Calculated properties

According to DFT-r2SCAN, amorphous Ta58Nb28Hf14 oxide (remark: a learned potential made the glass) has a static dielectric constant ε0 of 18.917.

According to DFT-r2SCAN, amorphous Ge29Te33Se38 (at.%) (remark: a learned potential made the glass) has a static dielectric constant ε0 of 13.879.

At the DFT-r2SCAN level, amorphous Al0.38Zr0.36Hf0.26O1.164N0.431 (remark: a learned potential made the glass) shows a static dielectric constant ε0 of 20.591.

According to DFT-r2SCAN, amorphous (ZrO2)0.695(HfO2)0.235(Al2O3)0.07 (remark: a learned potential made the glass) has a static dielectric constant ε0 of 20.044.

According to DFT-r2SCAN, amorphous (TiO2)0.497(SiO2)0.373(Ta2O5)0.13 (remark: a learned potential made the glass) has a static dielectric constant ε0 of 11.987.

At the DFT-r2SCAN level, amorphous Al53Hf47 oxide (remark: a learned potential made the glass) shows a static dielectric constant ε0 of 12.677.

According to DFT-r2SCAN, amorphous Si26Ag23Se51 (remark: a learned potential made the glass) has a static dielectric constant ε0 of 11.517.

At the DFT-r2SCAN level, amorphous Si55H45 (ρ = 2.042 g/cm³) (remark: a learned potential made the glass) shows a static dielectric constant ε0 of 11.413.

At the DFT-r2SCAN level, amorphous (SiO2)0.588(MgO)0.342(Al2O3)0.07 (remark: a learned potential made the glass) shows a static dielectric constant ε0 of 6.29.

According to DFT-r2SCAN, amorphous Zn58Ga42 oxide (remark: a learned potential made the glass) has a static dielectric constant ε0 of 12.513.

At the DFT-r2SCAN level, amorphous Ta79La14Al7 oxide (remark: a learned potential made the glass) shows a static dielectric constant ε0 of 17.567.

At the DFT-r2SCAN level, amorphous O66.67Hf16.67Si16.67 (remark: a learned potential made the glass) shows a static relative permittivity of 9.19 and an optical dielectric constant of 3.09.

According to DFT-r2SCAN, amorphous Si24S76 (remark: a learned potential made the glass) has a static dielectric constant ε0 of 4.566.

At the DFT-r2SCAN level, amorphous (TiO2)0.59(SiO2)0.41 (remark: a learned potential made the glass) shows a static dielectric constant ε0 of 11.235.

According to DFT-r2SCAN, amorphous Si0.77La0.23O0.563N0.881 (remark: a learned potential made the glass) has a static dielectric constant ε0 of 12.365.

According to DFT-r2SCAN, amorphous As8Sb31Se10S51 (at.%) (remark: a learned potential made the glass) has a static dielectric constant ε0 of 16.7.

According to DFT-r2SCAN, amorphous Si0.84B0.16O0.364N1.037 (remark: a learned potential made the glass) has a static dielectric constant ε0 of 7.070.

At the DFT-r2SCAN level, amorphous Hf0.85Lu0.15O0.77N0.77 (remark: a learned potential made the glass) shows a static dielectric constant ε0 of 25.5.

According to DFT-r2SCAN, amorphous Si27Se73 (at.%) (remark: a learned potential made the glass) has a static dielectric constant ε0 of 6.041.

According to DFT-r2SCAN, amorphous Si72Zr20B8 oxide (remark: a learned potential made the glass) has a static dielectric constant ε0 of 5.212.

At the DFT-r2SCAN level, amorphous (In2O3)0.46(GeO2)0.35(ZnO)0.19 (remark: a learned potential made the glass) shows a static dielectric constant ε0 of 14.837.

At the DFT-r2SCAN level, amorphous As20Ge20Se33Te27 (remark: a learned potential made the glass) shows a static dielectric constant ε0 of 13.723.

At the DFT-r2SCAN level, amorphous Hf39Al33La28 oxide (remark: a learned potential made the glass) shows a static dielectric constant ε0 of 17.1.

At the DFT-r2SCAN level, amorphous Nb54Ti46 oxide (remark: a learned potential made the glass) shows a static dielectric constant ε0 of 25.892.

At the r2SCAN+rVV10 level, amorphous Si25Te15Se60 (at.%) (remark: a learned potential made the glass) shows a static dielectric constant ε0 of 7.72.

At the DFT-r2SCAN level, amorphous Ge37Te26Se37 (at.%) (remark: a learned potential made the glass) shows a static dielectric constant ε0 of 15.3.

According to DFT-r2SCAN, amorphous (TiO2)0.37(ZrO2)0.37(HfO2)0.26 (remark: a learned potential made the glass) has a static dielectric constant ε0 of 24.411.

At the DFT-r2SCAN level, amorphous B0.42Al0.28Si0.16Ca0.14O1.274N0.157 (remark: a learned potential made the glass) shows a static dielectric constant ε0 of 7.015.

At the DFT-r2SCAN level, amorphous Zr58Al42 oxide (remark: a learned potential made the glass) shows a static dielectric constant ε0 of 18.490.

At the DFT-r2SCAN level, amorphous (SiO2)0.703(B2O3)0.099(MgO)0.198 (remark: a learned potential made the glass) shows a static dielectric constant ε0 of 4.655.

According to DFT-r2SCAN, amorphous As39Se61 (at.%) (remark: a learned potential made the glass) has a static dielectric constant ε0 of 11.394.

According to DFT-r2SCAN, amorphous (In2O3)0.58(Ga2O3)0.205(GeO2)0.214 (remark: a learned potential made the glass) has a static dielectric constant ε0 of 14.315.